DFT results

With r2SCAN, we obtain for Ca₂ScPd₂ [P4/mbm, tetragonal] a ρλ figure of merit along the worst transport axis of 23.0 ×10⁻¹⁶ Ω m².
With r2SCAN, we obtain for TiTaCo₂Ir₂Zn₂ [P4̄m2, tetragonal] a ρλ figure of merit along the worst transport axis of 19.6 ×10⁻¹⁶ Ω m².
With r2SCAN+rVV10, we obtain for SnTe3 [Cmcm] a ρλ figure of merit along the worst transport axis of 47.8 ×10⁻¹⁶ Ω m².
Calculations on Sc₂ZrFeCu₂Al₃ [Amm2, orthorhombic] with r2SCAN yield a ρλ figure of merit along the worst transport axis of 32.5 ×10⁻¹⁶ Ω m².
With r2SCAN, we obtain for TiTaPd₆ [P4/mmm, tetragonal] a ρλ figure of merit along the worst transport axis of 28.3 ×10⁻¹⁶ Ω m².
With r2SCAN, we obtain for Y₆C₂O₂N [C2/m, monoclinic] a ρλ figure of merit along the worst transport axis of 38.2 ×10⁻¹⁶ Ω m².
With r2SCAN, we obtain for YAu₂Sn [P6₃/mmc, hexagonal] a ρλ figure of merit along the worst transport axis of 28.0 ×10⁻¹⁶ Ω m².
Calculations on Sc₅O₆ [C2/m, monoclinic] with r2SCAN yield a ρλ figure of merit along the worst transport axis of 16.1 ×10⁻¹⁶ Ω m².